At the r2SCAN+rVV10 level, YIn3Se4 (space group R-3m) (at 300 K) shows a κL along a in a single 100 nm grain of 0.92 W/mK, a lattice thermal conductivity κL of an individual 100 nm crystallite along the b axis of 0.92 W/mK and a c-axis κph within one 100 nm crystallite of 0.47 W/mK.

At the r2SCAN shifted to the HSE06 gap level, K2LiSnF6 (space group R-3m) shows a direct-transition absorption onset at α = 1 × 10⁴ cm⁻¹ of 3.67 eV, a theoretical optical absorption onset relative to Eg of 0.15 eV, a direct-transition absorption onset at α = 10 × 10⁴ cm⁻¹ of 4.86 eV, a direct-transition absorption coefficient α(589 nm) of 0.00 per μm and a photovoltaic efficiency limit of a 0.5 μm film from direct optical transitions of 0.6 %.

At the PET-OMAD-S (machine-learned potential) level, AgInAu (space group Ima2) shows a cell volume per atom of 19.0 Å³ per atom.

At the r2SCAN shifted to the HSE06 gap + SOC level, PoCl3F (space group C2/m) shows a direct-transition absorption onset at α = 1 × 10⁴ cm⁻¹ of 3.35 eV, a theoretical optical absorption onset relative to Eg of 0.09 eV, a direct-transition absorption onset at α = 10 × 10⁴ cm⁻¹ of 3.53 eV, a direct-transition absorption coefficient α(589 nm) of 0.00 per μm and a photovoltaic efficiency limit of a 0.5 μm film from direct optical transitions of 2.0 %.

At the r2SCAN meta-GGA level, Mn7C (space group C2/m) shows a site magnetic moment (max.) of 4.04 μB, a μ_0M_s of 0.34 T, an abs((N_↑ − N_↓)/(N_↑ + N_↓)) at EF of 6 % and a magnetic energy difference ΔE = E_other − EFM (lowest-energy other order) of -218 meV per magnetic atom.

According to r2SCAN meta-GGA, CuMnCrSe4 (space group Imma) has a formation energy per atom of -0.69 eV atom⁻¹.

At the DFT (PBEsol) level, Ag2NiCu (space group P4/mmm) (remark: without LO-TO splitting) shows a highest phonon wavenumber at q = 0 (without LO–TO splitting) of 233 cm^-1.

At the r2SCAN with HSE06 band edges level, the ScAs/Cd2SeTe(110) metal-semiconductor junction (remark: this method failed a lab check: a barrier's change between two contacts on one III–V crystal; this method failed a lab check: a barrier's change between two nitrides or other such compounds on Si or Ge) shows a p-type Schottky barrier height of 1.32 eV.

At the r2SCAN meta-GGA level, a neutral N vacancy in Sc8Zr7N6 (space group R-3m) (N-rich) shows an E_f of 4.73 eV.

At the r2SCAN+rVV10 shifted to the HSE06 gap level, InGaS3 (space group P1) shows an index of refraction at 19° to the a-axis for a wavelength of 589 nm of 2.62, a n(589 nm) at 22° from the b axis of 2.64 and an index of refraction at 589 nm for light polarized 26° from the c-axis of 2.75.

At the DFT (PBEsol) level, Hf3RuRh4 (space group Pbam) shows a formation energy per atom of -0.79 eV atom⁻¹.

According to r2SCAN+rVV10 with HSE06 band edges, P4/nmm BiOBr(001) on Pnma LaLuO3(100) has a valence band offset (BiOBr relative to LaLuO3) of -1.24 eV and a conduction band offset (BiOBr relative to LaLuO3) of -5.00 eV.

According to r2SCAN+rVV10, Na2PuAgSb2 (space group Pmc2_1) has an average Bader volume per Na atom of 10.6 Å^3, an average Bader volume per Pu atom of 24.2 Å^3, an average Bader volume per Ag atom of 24.0 Å^3 and an average Bader volume per Sb atom of 44.0 Å^3.

According to r2SCAN+rVV10, SbBO3 (space group P-1) has a theoretical Eg of 3.15 eV.

At the r2SCAN meta-GGA level, SrHfP2 (space group R-3m) shows a Hf–P nearest-neighbor distance of 2.67 Å and a Sr–P nearest-neighbor distance of 3.02 Å.

According to r2SCAN meta-GGA, V6CrGa (space group Pm-3) (remark: metallic, and in good metals electrons carry most of the heat) has a ratio of bulk to shear moduli (K/G) of 1.90, a longitudinal wave velocity of 6.58 km s⁻¹, a shear sound velocity of 3.66 km s⁻¹, a Debye sound velocity vD of 4.08 km s⁻¹, a Debye temperature TD of 513 K and a lower limit of lattice thermal conductivity of 1.4 W/mK.

According to r2SCAN + SOC, KNa2TaO4 (space group I-42m) has a valence-band spin splitting Δv of 5 meV and a spin splitting of the conduction band of 0.00 meV.

At the r2SCAN+rVV10 level, Cs3NaCu2Cl6 (space group P-3m1) shows a n(Cs 5p) per atom summed over filled states of 6.0, an occupied Cs 5p band centre relative to the VBM of -8.60 eV, a n(Cu 3d) per atom summed over filled states of 9.8, an occupied Cu 3d band centre relative to the VBM of -0.85 eV, a n(Cl 3p) per atom summed over filled states of 5.7 and an occupied Cl 3p band centre relative to the VBM of -3.54 eV.

At the Meep, on r2SCAN level, Ba3RhO5 (space group Immm) shows a polarization extinction ratio (PER) of the wire grid at 193 nm of 16.5 dB and a transmission of the wire grid at 193 nm of 37 %.

At the GAM level, CsZnAs (space group P6_3/mmc) shows a bulk elastic modulus of 23 GPa.

According to HSE06 hybrid DFT, YLuAu6 (space group Pmm2) (+1.5% uniaxial strain along [001], other dimensions held) has a N(E) within ~0.2 eV of EF of 0.296 states/eV per atom, an elastic strain energy of 2.550 meV atom⁻¹ and a uniaxial stress (tension positive) of 2.671 GPa.

According to rev-vdW-DF2, ZrSnS2Se2 (space group P3m1) (-1.2% biaxial strain in the (0001) plane) has a cell volume per atom of 23.8 Å³ per atom.

According to r2SCAN meta-GGA, Ti6FeCo5 (space group Cmmm) has a n(Ti 3d) per atom summed over filled states of 2.9, a mean energy of the filled titanium 3d states measured from the Fermi level of -2.34 eV, a n(Fe 3d) per atom summed over filled states of 6.9, a mean energy of the filled iron 3d states measured from the Fermi level of -2.02 eV, a n(Co 3d) per atom summed over filled states of 7.8 and a mean energy of the filled cobalt 3d states measured from the Fermi level of -2.64 eV.

At the r2SCAN meta-GGA level, alpha-NaVO3 shows an elastic constant C11 of 53.6 GPa, an elastic constant C12 of 27.2 GPa, an elastic constant C13 of 27.5 GPa, an elastic constant C22 of 40.0 GPa, an elastic constant C23 of 19.2 GPa and an elastic constant C33 of 120 GPa.

According to r2SCAN meta-GGA, SrAg6Sn2 (space group P4/mmm) has a formation energy per atom of -0.17 eV atom⁻¹.

According to r2SCAN shifted to the HSE06 gap, K3HgZn2F9 (space group P-3m1) has a n∞ of 1.52, a clamped-ion dielectric permittivity ε(∞) of 2.30, a RI at 589 nm of 1.53, a long-wavelength refractive-index anisotropy of 0.007, a Δn(589 nm) of 0.007 and an Abbe number (νd) of 55.

According to HSE06 hybrid DFT, MgPbCdCuTe4 (space group P2/m) has a lowest ω_opt(Γ) (< 0 if imaginary) of -75.93 cm^-1.

According to r2SCAN + SOC, LaYO2Te (space group I4mm) has a r2SCAN band gap with spin-orbit coupling of 1.94 eV.

According to AM05, ScNiGa (space group Imma) has a N(E) within ~0.4 eV of EF of 0.754 states/eV per atom.

At the r2SCAN meta-GGA level, ZnBeS2 (space group P3m1) (at 600 K) shows a lattice heat conductivity of 12 W/mK, an isotope-pure lattice thermal conductivity (LTC) of 12 W/mK, a phonon thermal conductivity for a grain size of 100 nm of 6.6 W/mK, a thermal diffusivity due to phonons of 5.1 mm²/s, a constant-volume volumetric heat capacity ρc_v of 2.32 MJ/(m³ K) and a heat-capacity-weighted anharmonic linewidth-to-frequency ratio in percent of 2.0.

According to r2SCAN meta-GGA, HfRh2Au (space group P4/mmm) has a shear modulus μ of 105 GPa and a Young's modulus of 272 GPa.

According to r2SCAN meta-GGA, Ba24FeMo7O48 (space group P1) (remark: the magnetic order is undecided) has a magnetic moment per atom of 0.05 Bohr magnetons per atom.